r2SCAN gives Tl2Cu5Cm3S8 (space group Cm) a formation energy relative to the convex hull of 2 meV/atom, a cohesive energy of 4.40 eV/atom, a ρ of 7.53 g cm⁻³, a total magnetic moment of 0.00 μB per formula unit and a ΔH_f (incl. SOC) of -1.114 eV/atom.
r2SCAN predicts that CaCuPuS₃ (space group Cmcm, #63) has a formation energy relative to the convex hull of 32 meV/atom, a cohesive energy of 4.78 eV/atom, a ρ of 5.72 g cm⁻³ and a ΔH_f (incl. SOC) of -1.750 eV/atom.
r²SCAN+rVV10 gives Ca3SbP (space group P21/c) a formation energy relative to the convex hull of 29 meV/atom, a cohesive energy of 3.86 eV/atom, a ρ of 3.24 g cm⁻³ and a ΔH_f (incl. SOC) of -1.259 eV/atom.
r²SCAN+U gives KVMo₂O₈ (space group C2/c, #15) a formation energy relative to the convex hull of 3 meV/atom and a ρ of 3.42 g cm⁻³.
r²SCAN+rVV10 gives K₃As₂Br₉ (space group P-3m1, #164) a formation energy relative to the convex hull of 10 meV/atom, a cohesive energy of 2.72 eV/atom and a ρ of 3.71 g cm⁻³.
r2SCAN gives Cs3AuF8 (space group P63mc) a formation energy relative to the convex hull of 26 meV/atom, a cohesive energy of 3.11 eV/atom, a ρ of 4.87 g cm⁻³ and a ΔH_f (incl. SOC) of -2.096 eV/atom.
r²SCAN+rVV10 gives WMo₂S₆ (space group P-6m2, #187) a formation energy relative to the convex hull of 8 meV/atom, a cohesive energy of 5.28 eV/atom, a ρ of 5.62 g cm⁻³ and a ΔH_f (incl. SOC) of -0.949 eV/atom.
r2SCAN gives Pb₂LaF₁₁ (space group Ibam, #72) a formation energy relative to the convex hull of 13 meV/atom, a cohesive energy of 4.12 eV/atom, a ρ of 5.52 g cm⁻³ and a ΔH_f (incl. SOC) of -2.706 eV/atom.